DFT results

crystal & space group & method & ω$_p$,min over all directions [eV] & largest principal value of the plasma frequency tensor [eV] & rms Fermi velocity [10⁵ m/s] & ρ × λ [10⁻¹⁶ Ω m²] & (ρλ)_min (best transport axis) [10⁻¹⁶ Ω m²] & (ρλ)_max (worst axis) [10⁻¹⁶ Ω m²] \\
\hline
RuYSi & Pnma & GGA-PBEsol & 2.04 & 3.64 & 2.64 & 16.7 & 11.9 & 28.6 \\
RuLaP & Pnma & r²SCAN & 1.88 & 2.64 & 2.46 & 30.5 & 23.9 & 37.6 \\
BeNi$_2$Si$_2$ & P$\bar{3}$m1 & GGA-PBEsol & 5.22 & 5.32 & 7.24 & 13.2 & 12.4 & 13.6 \\
Nb$_2$CaAs$_2$P & P$\bar{3}$m1 & GGA-PBE & 1.33 & 3.53 & 3.56 & 21.6 & 15.8 & 80.6 \\
LuRh3B2 & P6/mmm & GGA-PBEsol & 2.71 & 7.59 & 5.80 & 12.6 & 5.6 & 32.7 \\
ScNiAl2 & Cmcm & r²SCAN & 3.10 & 4.83 & 4.92 & 16.1 & 11.8 & 24.9 \\
BiRu$_2$La$_5$ & I4/mcm & GGA-PBEsol & 2.00 & 2.40 & 2.32 & 24.2 & 22.2 & 29.3 \\
Be$_2$Ni$_3$Si$_4$ & P$\bar{3}$m1 & r²SCAN & 6.24 & 7.63 & 8.43 & 8.3 & 7.4 & 10.9 \\
IrLaB & P2$_1$/c & GGA-PBE & 1.51 & 2.21 & 3.20 & 43.4 & 36.3 & 62.0 \\
Ag$_3$O & P6$_3$22 & r²SCAN & 2.06 & 4.01 & 5.76 & 37.6 & 20.5 & 64.6 \\
PtThAsN & P4/nmm & r²SCAN & 0.94 & 4.84 & 5.48 & 17.2 & 11.7 & 274.2 \\
Pt$_2$PaTh & P2$_1$/c & GGA-PBEsol & 1.70 & 2.50 & 1.73 & 20.7 & 14.9 & 30.4 \\